Computed values

NaLiB2N2H10 in P-1 was studied in r2SCAN+rVV10, where its electrons per atom (filled shells, B 2p) equals 2.4, its band centre from the valence band top (filled shells, B 2p) equals -2.80 eV, its electrons per atom (filled shells, N 2p) equals 4.3, its band centre from the valence band top (filled shells, N 2p) equals -3.96 eV, its electrons per atom (filled shells, H 1s) equals 0.8 and its band centre from the valence band top (filled shells, H 1s) equals -3.94 eV.

NiPt4Co in P4/mmm, No. 123 was studied in r2SCAN+rVV10, where its theoretical band gap equals 0.00 eV.

The Ti_V defect in V2O11Se2 in C2/c, No. 15 was studied in r2SCAN with HSE06 band edges (remark: further charges may be stable), where its transition level above valence band (+3/+2) equals 0.08 eV, its transition level below conduction band (+3/+2) equals 3.66 eV, its transition level above valence band (+2/+1) equals 1.85 eV, its transition level below conduction band (+2/+1) equals 1.88 eV, its transition level above valence band (+1/-1) equals 1.98 eV and its transition level below conduction band (+1/-1) equals 1.76 eV.

Within DFT (r2SCAN), Co2AuGe4 in R-3m is found to have a field gradient's asymmetry (Co) of 0.00.

Within DFT (r2SCAN), CuGe3 in Pmma, No. 51 is found to have a net moment of 0.00 μB per atom.

Within DFT (r2SCAN), Ca2Mg(PO4)2·2H2O in P-1, No. 2 (evaluated at temperature T = 600 K) is found to have a median free path (heat carriers) of 6.5 nm, a median speed (heat carriers) of 3.7 km/s and a median lifetime (heat carriers) of 1.7 ps.

Ca3P6O6N8 in P-3, No. 147 was studied in hybrid DFT (HSE06), where its electronic permittivity equals 3.44, its refractive index equals 1.86, its birefringence equals 0.080, its reflectance below the gap equals 0.090 and its electronic polarisability equals 28.2 Å³ per formula unit.

a film of cubic Co2MnSi(110) on tetragonal TiAl(110) was studied in r2SCAN+rVV10, where its work of separation equals 3.72 J/m², its shortest distance across equals 2.44 Å and its contact potential equals 0.57 eV.

The Cl_O defect in ScLiO2 in I4_1/amd, No. 141 was studied in r2SCAN with HSE06 band edges (remark: further charges may be stable), where its unpaired electrons (charge +1) equals 0.00 and its unpaired electrons (charge 0) equals 1.

Ac4Se3SBr4 in I-42m, No. 121 was studied in DFT (PBEsol), where its static permittivity equals 13.1.

Mg2Ca7N6 in C2/m, No. 12 was studied in DFT (r2SCAN), where its bulk over shear modulus equals 1.77, its longitudinal sound speed equals 7.10 km/s, its transverse sound speed equals 4.03 km/s, its mean sound speed equals 4.48 km/s, its Debye temperature equals 527 K and its minimum lattice thermal conductivity equals 1.3 W/(m K).

AlHg2CsSe4 in I222, No. 23 was studied in r2SCAN+rVV10 shifted to the HSE06 gap, where its theoretical onset above band gap equals 0.51 eV, its onset of direct absorption at 10 per μm equals 3.43 eV, its direct absorption at 589 nm equals 0.00 per μm and its efficiency of an ideal solar cell 0.5 μm thick by direct absorption equals 8.0 %.

Within DFT (r2SCAN), a film of Zr0.8Dy0.2O1.9 on GaN (remark: a learned potential made the glass) is found to have an insulator density of 6.002 g/cm³ and an insulator's optical permittivity of 4.476.

Within DFT (r2SCAN), Rh2SmGe2 in I4/mmm, No. 139 is found to have a bulk modulus of 141 GPa.

Cu2MgP2O8 in P1, No. 1 (evaluated at temperature T = 600 K) was studied in DFT (r2SCAN), where its lattice thermal conductivity within one 100 nm grain (a) equals 2.8 W/(m K), its lattice thermal conductivity within one 100 nm grain (b) equals 2.0 W/(m K) and its lattice thermal conductivity within one 100 nm grain (c) equals 2.5 W/(m K).

In4As3P in Cm was studied in PET-MAD-S 1.6 (machine-learned potential), where its energy of formation equals -0.37 eV per atom.